At the HSEsol, of the electrons alone, at long wavelengths level, Rb4LiSn8TeBr3Cl16 (space group P1) shows a birefringence of 0.210 and a refractive index of 1.955.
At the r2SCANh, of the electrons alone, at long wavelengths level, Ag2 Au1 Na3 S3 (space group Fddd, no. 70) shows a birefringence of 0.102 and a refractive index of 2.128.
According to r2SCANh, of the electrons alone, at long wavelengths, Ba3CdTa2O9 (space group P-3m1) has a birefringence of 0.021 and a refractive index of 2.049.
According to PBE0, of the electrons alone, at long wavelengths, Dy2 Mg1 O6 Ti1 (space group P2₁/c, no. 14) has a birefringence of 0.046 and a refractive index of 2.048.
According to r2SCAN, of the electrons alone, at long wavelengths, Ag1 Nb1 O3 (space group Pm3̄m, no. 221) has a birefringence of 0.000 and a refractive index of 2.598.
According to r2SCANh, of the electrons alone, at long wavelengths, Li7 O6 Sb1 (space group R3, no. 146) has a birefringence of 0.024 and a refractive index of 1.703.